- C49 zirconium disilicide, uniaxial strain ∥ [100]: -3%: LAK density of states within about 0.2 eV of the Fermi energy 0.210 states/eV per atom
- platinum, film, in (10-10) orientation,, thickness ≈ 10 Å: DFT-LDA density of states within about 0.2 eV of the Fermi energy 1.316 states/eV per atom
- BaPuO3 (Pm-3m): GGA-PBEsol (remark: doubtful) density of states within about 0.2 eV of the Fermi energy 0.697 states/eV per atom, spin polarisation in the vicinity of the Fermi level 100 %, maximum site-projected spin moment 3.472 μ_B
- HfTaN (Cmmm): optB86b-vdW density of states within about 0.2 eV of the Fermi energy 0.506 states/eV per atom
- PdCu3Au (Cm): r2SCAN-L density of states within about 0.2 eV of the Fermi energy 0.319 states/eV per atom
- AlY2Sc (P4/mmm): MS-B86bl density of states within about 0.2 eV of the Fermi energy 1.147 states/eV per atom, average vF 2.393 10⁵ m/s
- Nb4VMo (P-3m1): r2SCAN meta-GGA density of states within about 0.2 eV of the Fermi energy 1.259 states/eV per atom, direction-averaged ωp 6.455 eV, intraband plasma frequency ωp (E ∥ ab) 6.434 eV, c-axis Drude plasma frequency 6.496 eV, directionally averaged resistivity–mean free path product 6.231 10⁻¹⁶ Ω m², in-plane ρλ product 6.345 10⁻¹⁶ Ω m²
- Ta5Ru (C2/m): DFT-LDA density of states within about 0.2 eV of the Fermi energy 0.698 states/eV per atom
- URuSn5 (P4/mmm): optB86b-vdW density of states within about 0.2 eV of the Fermi energy 1.208 states/eV per atom, spin polarisation in the vicinity of the Fermi level 58.47 %, maximum site-projected spin moment 2.172 μ_B
- Ga2Al3 (R-3m): r2SCAN+SOC density of states within about 0.2 eV of the Fermi energy 0.387 states/eV per atom
- ScCo2 (P63/mmc), (10-10) surface, 4.1 Å film: r2SCAN+rVV10 (remark: doubtful) density of states within about 0.2 eV of the Fermi energy 0.570 states/eV per atom
- PtIr2Cu3 (P-6m2), +2.25% biaxial (0001) strain at constant perpendicular cell length: HSE06 hybrid DFT density of states within about 0.2 eV of the Fermi energy 0.640 states/eV per atom, ΔE vs. the undeformed cell 24.97 meV/atom, mean biaxial stress (tension positive) 12.22 GPa